Simulation summary

| crystal | space group | functional | remark | total spin moment [μB/formula unit] |
|---|---|---|---|---|
| Co$_{2}$NiPt$_{7}$Pd$_{2}$ | I4mm, no. 107 | r2SCAN meta-GGA | another spin order may be lower | 8.32 |
| YPd2Sn | Pna21 | r2SCAN meta-GGA | - | 0.00 |
| Ca$_{2}$PdH$_{5}$ | I4mm, no. 107 | r²SCAN+rVV10 | - | 0.00 |
| Zn4In5Ga3S16 | R-3m | r2SCAN meta-GGA | - | 0.00 |
| CaMoFe | Cmcm, no. 63 | r2SCAN meta-GGA | - | 0.00 |
| LuInSe2 | P63/mmc | r²SCAN+rVV10 | - | 0.00 |
| Ca$_{2}$Ta$_{3}$C$_{5}$ | P2/m, no. 10 | r2SCAN meta-GGA | - | 0.00 |
| NaTl2CrCl6 | P-3m1 | r2SCAN meta-GGA | other calculations of this phase find no net moment | 3.0 |
| BaSc$_{3}$HfGeN$_{3}$ | Cmcm, no. 63 | r2SCAN meta-GGA | - | 0.00 |
| TiV$_{2}$SSe$_{5}$ | P3m1, no. 156 | rev-vdW-DF2 | another spin order may be lower | 1.49 |
| KSbSe$_{2}$ | C2/c, no. 15 | r²SCAN+rVV10 | - | 0.00 |
| zinc-blende LiF | - | r2SCAN meta-GGA | - | 0.00 |